Calculations on Al on Mg's site in CaMg3(CO3)4 [R32] with HSE yield a (+/0) level relative to the valence band maximum of 5.78 eV, a (+/0) level's depth below the conduction band minimum of 1.26 eV, a (0/−) level relative to the valence band maximum of 6.07 eV, a (0/−) level's depth below the conduction band minimum of 0.97 eV, a (−/2−) level relative to the valence band maximum of 6.23 eV and a (−/2−) level's depth below the conduction band minimum of 0.80 eV.
With r2SCAN with HSE06 band edges, we obtain for an O interstitial (Oᵢ) in B-Nb₂O₅ a (2+/+) level relative to the valence band maximum of 1.19 eV, a (2+/+) level's depth below the conduction band minimum of 2.88 eV, a (+/0) level relative to the valence band maximum of 1.85 eV, a (+/0) level's depth below the conduction band minimum of 2.22 eV, a (0/2−) level relative to the valence band maximum of 2.42 eV and a (0/2−) level's depth below the conduction band minimum of 1.65 eV.
With r²SCAN, we obtain for Pt incorporated on the Si site (PtSi) in La₀.₁₈₁₈Si₀.₁₈₁₈O₀.₆₃₆₄ glass (mean over sites) (remark: the same calculation in HSE06 failed its lab check; a learned potential made the glass) a (2−/4−) level relative to the valence band maximum of 3.03 eV.
Calculations on a F–Sc defect pair (FO–ScMg) in periclase (MgO) with r²SCAN yield a (2+/+) level relative to the valence band maximum of 4.80 eV and a (+/0) level relative to the valence band maximum of 5.52 eV.
Calculations on O incorporated on the As sublattice (OAs) in wurtzite AlAs [P6₃mc] with HSE yield a (+/0) level relative to the valence band maximum of 1.37 eV, a (+/0) level's depth below the conduction band minimum of 1.02 eV, a (0/−) level relative to the valence band maximum of 1.38 eV and a (0/−) level's depth below the conduction band minimum of 1.01 eV.
Calculations on Mg incorporated on the Ca sublattice (MgCa) in tuite (Ca₃(PO₄)₂) (site 3a at 0 0 0) with r2SCAN with HSE06 band edges yield a (0/4−) level relative to the valence band maximum of 6.59 eV and a (0/4−) level's depth below the conduction band minimum of 0.90 eV.
Calculations on a Ta vacancy defect (VTa) in B-Ta₂O₅ with r2SCAN with HSE06 band edges yield a (+/0) level relative to the valence band maximum of 0.92 eV, a (+/0) level's depth below the conduction band minimum of 3.77 eV, a (0/−) level relative to the valence band maximum of 1.74 eV, a (0/−) level's depth below the conduction band minimum of 2.95 eV, a (−/2−) level relative to the valence band maximum of 2.20 eV and a (−/2−) level's depth below the conduction band minimum of 2.49 eV.
With HSE, we obtain for interstitial H in Ba3Hf2O7 [I4/mmm] a (+/−) level relative to the valence band maximum of 3.35 eV and a (+/−) level's depth below the conduction band minimum of 1.84 eV.
Measurements on ZnSe (F-43m) find a defect level above the valence band of 1.75 eV (for Ti, donor (0/+), substitutional on cation site). Calculations on Ti on Zn's site in zinc-blende ZnSe [F-43m] with r2SCAN with HSE06 band edges yield a (2+/+) level relative to the valence band maximum of 0.66 eV, a (2+/+) level's depth below the conduction band minimum of 1.76 eV, a (+/0) level relative to the valence band maximum of 1.47 eV and a (+/0) level's depth below the conduction band minimum of 0.95 eV.
Calculations on Er incorporated on the La sublattice (ErLa) in double perovskite La₂MgGeO₆ with HSE (remark: 4f levels left out) yield a (2+/0) level relative to the valence band maximum of 0.69 eV and a (2+/0) level's depth below the conduction band minimum of 5.31 eV.
With r²SCAN, we obtain for a vacancy–H defect pair (Vac_Zn–Hᵢ) in wurtzite ZnO a (0/−) level relative to the valence band maximum of 0.19 eV.
Calculations on Pb vacancy in Pb5ZrTi4O15 [Cmm2] (site 2a at 0 0 0) with r2SCAN with HSE06 band edges yield a (0/2−) level relative to the valence band maximum of 0.12 eV and a (0/2−) level's depth below the conduction band minimum of 3.08 eV.
Calculations on vanadium incorporated on the Ge sublattice in Ca₂Ge₇O₁₆ [P4̄b2] (site 4g at 0.37 0.87 0) with r2SCAN with HSE06 band edges yield a (+/0) level relative to the valence band maximum of 2.33 eV, a (+/0) level's depth below the conduction band minimum of 2.73 eV, a (0/−) level relative to the valence band maximum of 3.85 eV and a (0/−) level's depth below the conduction band minimum of 1.20 eV.
Calculations on F incorporated on the O sublattice (FO) in Ca₄P₆O₁₉ [P1̄] (site 2i at 0.18 0.97 0.44) with r2SCAN with HSE06 band edges yield a (+/−) level relative to the valence band maximum of 4.49 eV and a (+/−) level's depth below the conduction band minimum of 2.95 eV.
With r2SCAN with HSE06 band edges, we obtain for Cu vacancy in sulvanite Cu3VS4 [P-43m] a (0/−) level relative to the valence band maximum of 0.11 eV and a (0/−) level's depth below the conduction band minimum of 1.93 eV.
With HSE, we obtain for Mg incorporated on the Al sublattice (MgAl) in Cu₂GaAlTe₄ (copper gallium aluminum telluride) [I4̄] a (0/−) level relative to the valence band maximum of 0.04 eV and a (0/−) level's depth below the conduction band minimum of 1.55 eV.
With DD-RSH-CAM, we obtain for W incorporated on the Ta sublattice (WTa) in BaTa₂O₆ (barium tantalum oxide) [P3̄1m] a (2−/3−) level relative to the valence band maximum of 7.36 eV.
With r2SCAN with HSE06 band edges, we obtain for a N-on-Al antisite (NAl) in InAlN₂ (indium aluminum nitride) [Pna2₁] a (2+/+) level relative to the valence band maximum of 0.95 eV, a (2+/+) level's depth below the conduction band minimum of 1.83 eV, a (+/0) level relative to the valence band maximum of 2.57 eV and a (+/0) level's depth below the conduction band minimum of 0.21 eV.
Calculations on an O vacancy defect (VO) in CsBa₂Ta₃O₁₀ (cesium barium tantalum oxide) [P4/mmm] (site 2h at 0.5 0.5 0.1) with r2SCAN with HSE06 band edges (remark: further charges may be stable) yield a (2+/+) level relative to the valence band maximum of 3.35 eV, a (2+/+) level's depth below the conduction band minimum of 0.03 eV, a (+/0) level relative to the valence band maximum of 3.37 eV and a (+/0) level's depth below the conduction band minimum of 0.01 eV.
With PBE0, we obtain for a C–Cu defect pair (C_O–Cuᵢ) in monoclinic HfO₂ (remark: a level of C_O–Cu_i may be missing) a (0/−) level relative to the valence band maximum of 3.27 eV.
Calculations on Al incorporated on the Zn sublattice (AlZn) in Cd₂ZnTe₃ (cadmium zinc telluride) [Cc] with HSE yield a (+/0) level relative to the valence band maximum of 1.75 eV and a (+/0) level's depth below the conduction band minimum of 0.01 eV.
With HSE, we obtain for Hf on Si's site next to S on O's site in alpha-quartz SiO2 [P3221] (remark: the host may rearrange around Hf_Si–S_O(+2)) a (2+/+) level relative to the valence band maximum of 1.07 eV and a (2+/+) level's depth below the conduction band minimum of 6.71 eV.
With r2SCAN+rVV10 with HSE06 band edges, we obtain for F incorporated on the S sublattice (FS) in Sr₂SnS₄ (strontium tin sulfide) [Ama2] (site 4b at 0.25 0.07 0.81) a (+/−) level relative to the valence band maximum of 2.19 eV and a (+/−) level's depth below the conduction band minimum of 1.42 eV.
With HSE, we obtain for Mn incorporated on the Mg sublattice (MnMg) in olivine-type Mg₂GeSe₄ (site 4a at 0 0 0) a (+/0) level relative to the valence band maximum of 0.33 eV and a (+/0) level's depth below the conduction band minimum of 2.10 eV.
Calculations on N incorporated on the S sublattice (NS) in ZnInPS [R3m] with r2SCAN with HSE06 band edges yield a (0/−) level relative to the valence band maximum of 0.05 eV and a (0/−) level's depth below the conduction band minimum of 1.64 eV.
With HSE, we obtain for interstitial H (Hᵢ) in BaSr₃O₄ (barium strontium oxide) [Cmmm] a (+/−) level relative to the valence band maximum of 3.15 eV and a (+/−) level's depth below the conduction band minimum of 1.02 eV.
With r2SCAN with HSE06 band edges, we obtain for a Lu vacancy defect (VLu) in M'-type LuTaO₄ (remark: further charges may be stable) a (2−/3−) level relative to the valence band maximum of 1.57 eV and a (2−/3−) level's depth below the conduction band minimum of 4.18 eV.
With HSE, we obtain for an Y–H defect pair (Y_Zr–Hᵢ) in HfZrO₄ (hafnium zirconium oxide) [Pc] (an ordered alloy) a (+/0) level relative to the valence band maximum of 0.47 eV, a (+/0) level's depth below the conduction band minimum of 5.11 eV, a (0/2−) level relative to the valence band maximum of 4.03 eV and a (0/2−) level's depth below the conduction band minimum of 1.55 eV.
With r2SCAN+rVV10 with HSE06 band edges, we obtain for In incorporated on the Cd sublattice (InCd) in HgCd₃Se₄ (mercury cadmium selenide) [Pmn2₁] (site 4b at 0.25 0.67 0.0) a (+/0) level relative to the valence band maximum of 1.13 eV and a (+/0) level's depth below the conduction band minimum of 0.01 eV.
Calculations on As vacancy in BaMg5As4 [P-3m1] (site 2d at 1/3 2/3 0.39) with HSE (remark: further charges may be stable) yield a (3+/2+) level relative to the valence band maximum of 0.06 eV, a (3+/2+) level's depth below the conduction band minimum of 1.32 eV, a (2+/+) level relative to the valence band maximum of 0.25 eV, a (2+/+) level's depth below the conduction band minimum of 1.13 eV, a (+/0) level relative to the valence band maximum of 1.37 eV and a (+/0) level's depth below the conduction band minimum of 0.02 eV.
Calculations on Mn incorporated on the Sc sublattice (MnSc) in YScO₃ (yttrium scandium oxide) [Pnma] with r2SCAN with HSE06 band edges (remark: further charges may be stable) yield a (+/0) level relative to the valence band maximum of 2.83 eV, a (+/0) level's depth below the conduction band minimum of 3.50 eV, a (0/−) level relative to the valence band maximum of 3.41 eV and a (0/−) level's depth below the conduction band minimum of 2.92 eV.
With r²SCAN, we obtain for vanadium (V, which isn't a vacancy) on Si's site next to interstitial F in 4H-SiC [P63mc] a (2+/+) level relative to the valence band maximum of 0.58 eV, a (+/0) level relative to the valence band maximum of 0.30 eV, a (0/−) level relative to the valence band maximum of 1.28 eV and a (−/2−) level relative to the valence band maximum of 2.13 eV.